First-principles data

compound & symmetry & method & formation energy [eV/atom] \\
\hline
MnFe3CoB5 & P21/m & r²SCAN & -0.3 \\